First-principles data

Task: estimate the DFT (PBEsol) result for ZrTiNbSb [I4/mmm, No. 139].
Answer: unit-cell volume (Z = 4) 304.6 Å³

Q: What does DFT (PBEsol) give for Cd2AgIn [F-43m]?
A: The unit-cell volume (Z = 4) is 332.7 Å³.

Q: What does r2SCAN+rVV10 give for RhSn3PO4 [R3, No. 146]?
A: The unit-cell volume (hexagonal axes, 27 atoms) is 408.8 Å³.

Task: estimate the DFT (r2SCAN) result for Sc3Ru4Zn5 [P-3m1, No. 164].
Answer: unit-cell volume 182.0 Å³, number of formula units Z 1 and volume per atom 15.17 Å³

Task: estimate the r2SCANh result for rutile (TiO2).
Answer: unit-cell volume 61.86 Å³ and number of atoms in the cell 6

Q: What does hybrid DFT (HSE06) give for Na2MnSnBr6 [R3, No. 146]?
A: The unit-cell volume (hexagonal axes, 30 atoms) is 912.7 Å³.

Q: What does r2SCAN+U give for 4H-BaMnO2?
A: The unit-cell volume (64 atoms) is 1098 Å³.

Q: What does r2SCAN+rVV10 give for GeTeS4 [P-1, No. 2]?
A: The unit-cell volume (12 atoms) is 328.0 Å³.